At the r2SCAN meta-GGA level, SnMg2GeAs4 (I-4) shows a formation energy from the elements of -0.39 eV per atom.
According to r2SCAN meta-GGA, Sn2In (C2/m) has a formation energy from the elements of 0.16 eV per atom.
At the MS2 level, Ag2MgGeO4 (I-4) (remark: doubtful: it includes the strain energy of another functional's geometry) shows a formation energy from the elements of -1.43 eV per atom.
According to r2SCAN meta-GGA, Al3Pd2Sm (P6/mmm) has a formation energy from the elements of -0.90 eV per atom.
At the r2SCAN meta-GGA level, CaMg2Ir (Cmcm) shows a formation energy from the elements of -0.39 eV per atom.
At the HSE06+D3 level, Be4PoTe3 (P-43m) shows a formation energy from the elements of -0.36 eV per atom.
At the PET-OMat-S (machine-learned potential) level, Pd2Co7La3 (R-3m) shows a formation energy from the elements of -0.14 eV per atom.
According to DFT (PBEsol), SnZrHf4N8 (Amm2) has a formation energy from the elements of -1.44 eV per atom.